crystal  symmetry  method  remark  result
IrCoGe2  P4/mmm  vdW-DF2  -  magnetic moment 0.43 μB/formula unit
VTaO4  Cmmm  DFT-r2SCAN  other calculations of this phase find no net moment  total magnetic moment per formula unit 2.00 μB
pyrophanite (manganese titanate)  R-3  DFT-HSE06  other calculations of this phase find no net moment  net magnetic moment 5.0 μB per formula unit
SiB4CP4  R3m  DFT-r2SCAN  -  total spin moment per formula unit 0.00 μB
NO3I  P2_1  r2SCAN+D4  -  total spin moment 0.00 μB/formula unit
La3Sb  Pm-3m  DFT-r2SCAN  -  net magnetic moment 0.00 μB per formula unit
Co-Ni-Cu compound CoNiCu  Imm2  DFT-PBE  another spin order may be lower  total spin moment 2.28 μB/formula unit
Ca2PuRuO6 (calcium plutonium ruthenium oxide)  P2_1/c  r2SCAN+U  -  magnetic moment 2.0 μB/formula unit
NaZnN  F-43m  DFT-PBEsol  -  magnetic moment per formula unit 0.00 μB
NaPd3H2 (sodium palladium hydride)  Cmmm  DFT-r2SCAN  -  magnetic moment 0.00 μB/formula unit
Y8Al7VO24  P-1  r2SCAN0  the magnetic order is undecided  net magnetic moment 2.0 μB per formula unit
FeCo2SiGe  Pmma  DFT-PBEsol  another spin order may be lower  total spin moment per formula unit 2.38 μB
Ac2SeF4  P4mm  r2SCANh  -  total spin moment 0.00 μB per formula unit
Mn-Fe-Co-Pt compound MnFeCo3Pt3  P4mm  AM05  another spin order may be lower  magnetic moment 11.13 μB/formula unit
NaLi2PuCl8  P-1  r2SCAN+U  -  net moment 3.0 μB/formula unit
Ta2FeNiGe2 (tantalum iron nickel germanide)  P2_1/m  DFT-r2SCAN  -  magnetic moment per formula unit 0.00 μB
Tl2ZnSe4  P1  vdW-DF-cx  -  total spin moment per formula unit 0.00 μB
Au2CoSn  F-43m  BEEF-vdW  another spin order may be lower  total magnetic moment per formula unit 1.40 μB
Cu6B12O25  C2  r2SCAN+U  -  net magnetic moment per f.u. 0.00 μB
Li3Cu3Ta2Te8 (lithium copper tantalum telluride)  R3m  DFT-r2SCAN  -  magnetic moment 0.00 μB/formula unit
V-Co-Ni compound VCo2Ni5  Fmm2  DFT-r2SCAN  -  net moment per formula unit 4.91 μB
RbBr3  C2/m  r2SCAN+rVV10  -  magnetic moment per formula unit 0.00 μB
alpha-CdSO4  Pmn21  r2SCAN+rVV10  -  magnetic moment 0.00 μB per formula unit
NaYbS2  R-3m  HSEsol  in its own antiferromagnetic order  total magnetic moment per formula unit 0.00 μB